Crystal  Space group  Functional  Remark  Result
Al2La8LuO24Sc5  P-1, #2  DFT (r2SCAN)  -  total spin moment 0.00 μB per formula unit
BeOs  P-6m2, #187  DFT (r2SCAN)  -  total magnetic moment per formula unit 0.00 μB
Al2PdTc  P4/mmm, #123  DFT (r2SCAN)  the magnetic order is undecided  magnetic moment 0.27 μB per formula unit
Ca5S6Sn  P-3m1, #164  HSE06+D3  -  total spin moment 0.00 μB per formula unit
Li5O6Ru  C2/m, #12  DFT (r2SCAN)  -  magnetic moment 1.00 μB per formula unit
In8Pt3  Cmmm, #65  DFT (PBE)  -  total magnetic moment per formula unit 0.00 μB
CuKN2V  P-4m2, #115  DFT (LDA)  -  magnetic moment 0.08 μB per formula unit
C10H24Cu2N4O8  P-1  DFT (LDA)  not the ground state  net moment per formula unit 0.00 μB
kagome FeGe  -  hybrid DFT (HSE06)  other calculations of this phase find no net moment  total spin moment 2.65 μB per formula unit
Co3Ni5Ti  Imm2, #44  DFT (PBEsol)  another spin order may be lower  magnetic moment per formula unit 5.50 μB
Cl2O8Pr2Ti3  Pbcn, #60  DFT (r2SCAN)  4f moments left out  magnetic moment 0.00 μB per formula unit
rhombohedral NiLa2MnO6  R-3  PBEsol+SOC  -  total spin moment per formula unit 5.00 μB